Computed values

| formula | space group | theory | result |
|---|---|---|---|
| trigonal Sn4Hg2Se5Te | P3m1 | DFT (LDA) | volume of the conventional unit cell (12 atoms) 301.9 Å³; volume per atom 25.16 Å³ |
| rhombohedral Cu3Pt4Mn | R-3m | DFT (r2SCAN) | unit cell volume (hexagonal axes, 24 atoms) 335.0 Å³ |
| tetragonal Pt2Ir13Sc5 | P4/mmm | DFT (r2SCAN) | volume of the unit cell (Z = 1) 302.6 Å³ |
| orthorhombic ordered AgBr0.75Cl0.25 | Pmmn | r2SCAN+rVV10 | unit cell volume 432.6 Å³; number of atoms in the cell 16 |
| monoclinic RuPtCu2O5 | P2/m | DFT (r2SCAN) | volume of the conventional unit cell 112.6 Å³; number of formula units Z 1; volume per atom 12.51 Å³ |
| monoclinic Ag2Si2O5 | P2_1 | DFT (r2SCAN) | cell volume V 257.6 Å³; number of atoms in the cell 18 |
| Si8C7Ge | P3m1 | rev-vdW-DF2 | volume of the unit cell (Z = 1) 191.8 Å³ |
| cubic PtY | Pm-3m | DFT (r2SCAN) | volume of the conventional unit cell (2 atoms) 42.22 Å³; volume per atom 21.11 Å³ |
| orthorhombic NbTaAsP | Imm2 | SevenNet-0 (machine-learned potential) | cell volume V 136.0 Å³; number of formula units Z 2 |
| orthorhombic Ni2Y7TeSe | Imm2 | DFT (r2SCAN) | volume of the unit cell (Z = 2) 564.0 Å³; volume per atom 25.64 Å³ |
| cubic VSi | P2_13 | DFT (PBEsol) | cell volume V (Z = 4) 103.5 Å³; volume per atom 12.94 Å³ |
| rhombohedral RhNiF6 | R-3 | hybrid DFT (HSE06) | conventional cell volume (hexagonal axes, 24 atoms) 300.1 Å³ |
| tetragonal AgPt9Ta2 | P4/mmm | DFT (r2SCAN) | cell volume (12 atoms) 187.8 Å³ |
| Sc5GaTe4 | I4/m | DFT (r2SCAN) | unit cell volume 496.1 Å³; number of atoms in the cell 20; volume per atom 24.81 Å³ |
| Ta2VCo2Cu | C2/m | HSEsol | volume of the unit cell (12 atoms) 154.2 Å³ |
| triclinic WRuCu2O6 | P1 | DFT (r2SCAN) | unit cell volume (Z = 8) 869.6 Å³ |